{"formula": "NbTiS4", "sg": "Pmn2_1", "xc": "PET-MAD-S 1.6 (machine-learned potential)", "unit cell volume (Z = 2) [Å³]": 233.6}
{"formula": "La2I5Cl", "sg": "Pm", "xc": "r2SCAN+rVV10", "volume of the conventional unit cell [Å³]": 301.3, "number of formula units Z": 1}
{"formula": "barium titanate", "sg": "C222_1", "xc": "r²SCAN", "volume of the conventional unit cell [Å³]": 799.1, "number of formula units Z": 12}
{"formula": "Nb2PtNi", "sg": "P4/mmm", "xc": "LDA", "unit cell volume (4 atoms) [Å³]": 59.06}
{"formula": "Fe3Al2Si", "sg": "P-3m1", "xc": "LDA", "remark": "doubtful", "cell volume [Å³]": 63.80, "number of atoms in the cell": 6}
{"formula": "HInO2", "sg": "Pmn2_1", "xc": "GGA-PBEsol", "cell volume [Å³]": 79.41, "number of atoms in the cell": 8}
{"formula": "Sb2GeO5", "sg": "Cmc2_1", "xc": "GGA-PBEsol", "volume of the unit cell [Å³]": 451.0, "number of atoms in the cell": 32, "volume per atom [Å³]": 14.09}
{"formula": "anatase-type tin dioxide", "xc": "GGA-PBE", "volume of the conventional unit cell (Z = 4) [Å³]": 170.7}
{"formula": "CoCrO4", "sg": "Cmcm", "xc": "r²SCAN", "volume of the unit cell (24 atoms) [Å³]": 278.4, "volume per atom [Å³]": 11.60}
{"formula": "InPS2Se2", "sg": "C2", "xc": "GGA-PBEsol", "volume of the conventional unit cell [Å³]": 307.2, "number of formula units Z": 2}
{"formula": "In2AlGaB2N6", "sg": "P1", "xc": "LDA", "unit cell volume [Å³]": 130.0, "number of formula units Z": 1}
{"formula": "VW7N8", "sg": "P3m1", "xc": "GGA-PBEsol", "conventional cell volume (16 atoms) [Å³]": 157.2}
{"formula": "LaRu2Si2", "sg": "I4/mmm", "xc": "GGA-PBEsol", "volume of the unit cell (10 atoms) [Å³]": 173.6}
{"formula": "C14H24LiP", "sg": "P-1", "xc": "r2SCAN+rVV10", "unit-cell volume (80 atoms) [Å³]": 675.2}
{"formula": "Tl6ZnS4", "sg": "P6_3mc", "xc": "r2SCAN+rVV10", "unit cell volume [Å³]": 613.4, "number of formula units Z": 2}
{"formula": "WRu3Cu2", "sg": "P4/mmm", "xc": "GGA-PBEsol", "conventional cell volume (Z = 1) [Å³]": 79.38, "volume per atom [Å³]": 13.23}
{"formula": "CdMnSn", "sg": "P4/nmm", "xc": "HSE", "remark": "not the ground state", "unit cell volume [Å³]": 134.7, "number of atoms in the cell": 6}
{"formula": "Sr2ZnI6", "sg": "P-1", "xc": "r²SCAN", "volume of the conventional unit cell [Å³]": 1630, "number of formula units Z": 4}
{"formula": "SrMn2Co2Al2Sn2", "sg": "P4mm", "xc": "r²SCAN", "cell volume V [Å³]": 166.1, "number of atoms in the cell": 9}
{"formula": "Na2Ba2B10O17(OH)2", "sg": "C2", "xc": "r²SCAN", "unit cell volume (70 atoms) [Å³]": 712.6, "volume per atom [Å³]": 10.18}
{"formula": "Mg6GaSn2", "sg": "Immm", "xc": "r²SCAN", "volume of the unit cell (Z = 2) [Å³]": 441.5}
{"formula": "Al3PAs2", "sg": "I-4m2", "xc": "PET-OMAD-S (machine-learned potential)", "unit cell volume [Å³]": 264.4, "number of formula units Z": 2, "volume per atom [Å³]": 22.04}
{"formula": "VPd3", "sg": "P6_3/mmc", "xc": "SevenNet-0 (machine-learned potential)", "cell volume [Å³]": 118.6, "number of formula units Z": 2, "volume per atom [Å³]": 14.83}
{"formula": "HfZrSe4", "sg": "Pmmn", "xc": "GGA-PBE", "conventional cell volume [Å³]": 288.9, "number of formula units Z": 2}
{"formula": "BaPb2Cl6", "sg": "P3", "xc": "r2SCAN+rVV10", "unit-cell volume (Z = 1) [Å³]": 237.6}
{"formula": "Al12Hf35N25", "sg": "C2/m", "xc": "r²SCAN", "unit-cell volume (Z = 2) [Å³]": 1970}
{"formula": "SmAl2C2", "sg": "P6_3/mmc", "xc": "r²SCAN", "volume of the conventional unit cell [Å³]": 133.6, "number of formula units Z": 2, "volume per atom [Å³]": 13.36}
{"formula": "In3Ga4Sb3As4", "sg": "R3m", "xc": "GGA-PBEsol", "unit cell volume (hexagonal axes) [Å³]": 1160, "number of atoms in the cell": 42, "volume per atom [Å³]": 27.62}
{"formula": "FePd3Ag", "sg": "C2/m", "xc": "PET-OMat-S (machine-learned potential)", "remark": "doubtful: the cells may differ in a second way, such as a distortion that only some of them made, so their differences needn't come from the stated change", "unit cell volume [Å³]": 305.3, "number of atoms in the cell": 20, "volume per atom [Å³]": 15.26}
{"formula": "Fe2Ge3", "sg": "P-4c2", "xc": "BLYP", "cell volume V (20 atoms) [Å³]": 296.6}
{"formula": "MgSb2O6", "sg": "C2/m", "xc": "optB88-vdW", "unit-cell volume [Å³]": 226.9, "number of formula units Z": 2}
{"formula": "beta-PbO2", "sg": "P42/mnm", "xc": "LDA", "unit cell volume (Z = 2) [Å³]": 83.01}